Simulation summary

Calculations on TlAgPdBr5 (C2/c) with r2SCAN+rVV10 yield a total DOS at the Fermi energy calculated with SOC of 0.07 per eV per atom.

With DFT (r2SCAN), we obtain for MnPd5Bi (P4/mmm) a total DOS at the Fermi energy calculated with SOC of 0.36 per eV per atom.

With DFT (r2SCAN), we obtain for Mg2Hf3Zr2 (Cmmm) a total DOS at the Fermi energy calculated with SOC of 0.83 per eV per atom and a spin-orbit-corrected cohesive energy E_coh of 4.61 eV atom⁻¹.

Calculations on La5Cu2Au5 (C2/m) with DFT (r2SCAN) yield a total DOS at the Fermi energy calculated with SOC of 0.63 per eV per atom.

With DFT (r2SCAN), we obtain for IrPd2Pt9 (P4/mmm) a total DOS at the Fermi energy calculated with SOC of 1.60 per eV per atom.

With r2SCAN+rVV10, we obtain for PdCrTe4 (C2/m) a total DOS at the Fermi energy calculated with SOC of 0.32 per eV per atom.

With DFT (r2SCAN), we obtain for WCo2Ni6 (C2/m) a total DOS at the Fermi energy calculated with SOC of 0.97 per eV per atom and a spin-orbit-corrected cohesive energy E_coh of 4.86 eV atom⁻¹.

Calculations on Y2Pt4Ga3Sn (P-4m2) with DFT (r2SCAN) yield a total DOS at the Fermi energy calculated with SOC of 0.35 per eV per atom.

With DFT (r2SCAN), we obtain for CrAu12Zn3 (P4/mmm) a total DOS at the Fermi energy calculated with SOC of 0.34 per eV per atom.

With DFT (r2SCAN), we obtain for TaCrCo (Imma) a total DOS at the Fermi energy calculated with SOC of 0.93 per eV per atom and a spin-orbit-corrected cohesive energy E_coh of 5.24 eV atom⁻¹.

Calculations on Hf5S8 (R-3m) with DFT (r2SCAN) yield a total DOS at the Fermi energy calculated with SOC of 0.31 per eV per atom and a spin-orbit-corrected cohesive energy E_coh of 5.89 eV atom⁻¹.

With DFT (r2SCAN), we obtain for Ta2ReBe2 (P4/mbm) a total DOS at the Fermi energy calculated with SOC of 0.29 per eV per atom.

Calculations on SrAu2Ge (Cmcm) with DFT (r2SCAN) yield a total DOS at the Fermi energy calculated with SOC of 0.35 per eV per atom.

Calculations on Ba2NiOsO6 (Fm-3m) with r2SCAN+U yield a total DOS at the Fermi energy calculated with SOC of 0.51 per eV per atom.

Calculations on Ba8PdPtAg2 (P2/m) with DFT (r2SCAN) yield a total DOS at the Fermi energy calculated with SOC of 0.63 per eV per atom.

Calculations on W2AlSi (P4mm) with DFT (r2SCAN) yield a total DOS at the Fermi energy calculated with SOC of 0.28 per eV per atom and a spin-orbit-corrected cohesive energy E_coh of 6.00 eV atom⁻¹.